Simulation summary

HgGdFrSe<sub>3</sub> (Cmcm); r2SCAN+rVV10; formation energy relative to the convex hull 0.0 meV atom⁻¹; calculated density 7.08 g/cc; energy of formation including the spin-orbit interaction -1.438 eV/atom
Ru<sub>3</sub>V<sub>2</sub>Nb (P4/mmm); DFT (r2SCAN); average Bader volume of Nb 14.7 Å³; average Bader volume of V 8.9 Å³; average Bader volume of Ru 17.6 Å³
Pd<sub>6</sub>Ca<sub>2</sub>BSb (R-3m); DFT (r2SCAN); second-order elastic constant C<sub>11</sub> 148 GPa; second-order elastic constant C<sub>12</sub> 63.3 GPa; second-order elastic constant C<sub>13</sub> 82.7 GPa; second-order elastic constant C<sub>33</sub> 158 GPa; second-order elastic constant C<sub>44</sub> 34.4 GPa; second-order elastic constant C<sub>14</sub> -14.2 GPa
CaSr<sub>8</sub>Ba<sub>4</sub> (R-3m), (10-113)-oriented surface, outermost layer CaSr8Ba4, subsurface CaSr8Ba4; DFT (r2SCAN); E<sub>surf</sub> 0.37 J m-2
RhMnBaAs<sub>2</sub> (I-4m2); DFT (r2SCAN); ΔH<sub>f</sub> -0.89 eV/atom
Ge2N2O (Imm2), +1% biaxial strain in the (100) plane; r2SCAN+rVV10; theoretical energy gap 3.11 eV
RhRuP (F-43m); DFT (r2SCAN); atomic volume 14.0 A^3/atom
Pb<sub>3</sub>Sb<sub>8</sub> (R-3m), wavelength: 633, thickness: 10; r2SCAN, from the optical spectrum; Drude plasma frequency 2.49 eV